| Formula | Space group | Theory | Remark | HfPd₂Au–HfPt₂Au mixing energy (I4/mmm endmembers as reference) [meV/atom] |
|---|---|---|---|---|
| Hf2Pd3PtAu2 | C222 | r2SCAN+SOC | doubtful: it includes the strain energy of another functional's geometry | -9.300 |